DFT results

A15 Ta$_{3}$Au [Pm-3n, cubic] was studied in PET-MAD-S 1.6 (machine-learned potential), where its volume of the conventional unit cell equals 141.5 Å³ and its number of atoms in the cell equals 8.